Simulation summary

Eu$_{2}$SSe [R-3m] by GGA-PBE -> magnetic moment per formula unit 13.95 μB
SnIn$_{3}$AuNa [Cmcm] by r²SCAN -> magnetic moment per formula unit 0.00 μB
hessite (Ag$_{2}$Te) by r²SCAN -> magnetic moment per formula unit 0.00 μB
MnAgRb$_{3}$O$_{4}$ [C2/c] by PBE+U -> magnetic moment per formula unit 0.00 μB